Simulation summary

The (001) surface of Tl2ReCl2Br4 in C2/m (5.9 Å film) was studied in DFT (PBEsol) (remark: not the ground state), where its net magnetic moment μ equals 0.33 μB/atom.
hexagonal Fe<sub>3</sub>ZrB<sub>2</sub> in P6/mmm was studied in r2SCAN meta-GGA, where its net magnetic moment μ equals 0.00 μB/atom.
Within DFT (PBEsol), monoclinic Ru<sub>2</sub>Bi<sub>3</sub>ScO<sub>9</sub> in C2/m is found to have a net magnetic moment μ of 0.13 μB/atom.
triclinic C<sub>12</sub>H<sub>10</sub>CuN<sub>4</sub>O<sub>11</sub> in P-1 was studied in r2SCAN+rVV10, where its net magnetic moment μ equals 0.03 μB/atom.
Within r2SCAN meta-GGA, triclinic GaAg<sub>2</sub>BaF<sub>8</sub> in P-1 is found to have a net magnetic moment μ of 0.00 μB/atom.
Ag2HgCdF8 in F222 was studied in r2SCAN meta-GGA, where its net magnetic moment μ equals 0.17 μB/atom.
Within r2SCAN+U, tetragonal TiMnCa<sub>2</sub>O<sub>6</sub> in I4/m is found to have a net magnetic moment μ of 0.00 μB/atom.
Within r2SCAN+U, alpha-KMo<sub>2</sub>O<sub>13</sub>P<sub>3</sub> is found to have a net magnetic moment μ of 0.11 μB/atom.
tetragonal Ga<sub>2</sub>MoSi in P4/nmm was studied in r2SCAN meta-GGA, where its net magnetic moment μ equals 0.00 μB/atom.
monoclinic PdMnGe<sub>2</sub> in P2<sub>1</sub>/c was studied in r2SCAN meta-GGA (remark: the magnetic order is undecided), where its net magnetic moment μ equals 0.00 μB/atom.
tetragonal La2ScMg in P4/mmm, tetragonal was studied in r2SCAN meta-GGA, where its net magnetic moment μ equals 0.00 μB/atom.
CaVP2O7 in P-1 was studied in r2SCAN+U, where its net magnetic moment μ equals 0.00 μB/atom.
Ti7P2S2 in Imm2 was studied in r2SCAN meta-GGA, where its net magnetic moment μ equals 0.04 μB/atom.
ZrTa2Mn9 in R-3m was studied in r2SCAN meta-GGA, where its net magnetic moment μ equals 0.00 μB/atom.
Within r2SCAN meta-GGA, tetragonal Pt<sub>2</sub>PdFe in P4/mmm is found to have a net magnetic moment μ of 0.00 μB/atom.
Co6GaGe in P-6m2 was studied in r2SCAN meta-GGA, where its net magnetic moment μ equals 1.20 μB/atom.
Within r2SCAN meta-GGA, triclinic Y<sub>2</sub>SiO<sub>7</sub>C in P-1 is found to have a net magnetic moment μ of 0.00 μB/atom.
Li2UZr2S6 in C2/m was studied in r2SCAN meta-GGA, where its net magnetic moment μ equals 0.00 μB/atom.
Within r2SCAN meta-GGA, NaBa3Tc2O9 in P-3m1 is found to have a net magnetic moment μ of 0.00 μB/atom.
tetragonal NiVBaP<sub>2</sub> in I-4m2 (biaxially strained by +1.6% in the (110) plane) was studied in r2SCAN meta-GGA, where its net magnetic moment μ equals 0.21 μB/atom.
monoclinic Co<sub>2</sub>Ba<sub>2</sub>ClF<sub>7</sub> in P2<sub>1</sub>/m was studied in r2SCAN+U, where its net magnetic moment μ equals 0.00 μB/atom.
Within r2SCAN meta-GGA, orthorhombic Co<sub>2</sub>Si in Pbcm is found to have a net magnetic moment μ of 0.00 μB/atom.
Within r2SCAN+U, Fe3(SO4)4·2H2O in P21/c is found to have a net magnetic moment μ of 0.00 μB/atom.
Within r2SCAN meta-GGA, CsK4Ag3F12 in Im-3 is found to have a net magnetic moment μ of 0.10 μB/atom.
tavorite-type LiVPO<sub>4</sub>F was studied in r2SCAN+U+rVV10 (remark: the magnetic order is undecided), where its net magnetic moment μ equals 0.25 μB/atom.
Within r2SCAN+U, monoclinic NiMgSi<sub>2</sub>O<sub>6</sub> in C2/c is found to have a net magnetic moment μ of 0.00 μB/atom.
monoclinic MnPbSr<sub>2</sub>Br<sub>8</sub> in P2/m was studied in r2SCAN+U+rVV10, where its net magnetic moment μ equals 0.00 μB/atom.
Within DFT (PBE), monoclinic EuKGeS<sub>4</sub> in P2<sub>1</sub> is found to have a net magnetic moment μ of 0.86 μB/atom.
hexagonal Hf<sub>4</sub>AlN<sub>3</sub> in P6<sub>3</sub>/mmc was studied in r2SCAN meta-GGA, where its net magnetic moment μ equals 0.00 μB/atom.
Within r2SCAN meta-GGA, tetragonal NpBr<sub>4</sub> in I4<sub>1</sub>/amd (biaxially strained by +0.75% in the (100) plane) is found to have a net magnetic moment μ of 0.60 μB/atom.
Within r2SCAN meta-GGA, tetragonal Mn<sub>2</sub>Sb in P4/nmm (remark: the magnetic order is undecided) is found to have a net magnetic moment μ of 0.29 μB/atom. When it is measured, the saturation moment per atom is 0.624 μB (Cu2Sb (C38) type, extrapolated to 0 K, magnetization).
tetragonal Bi<sub>2</sub>NdO<sub>4</sub>Cl in P4/mmm was studied in r2SCAN meta-GGA (remark: 4f moments left out), where its net magnetic moment μ equals 0.00 μB/atom.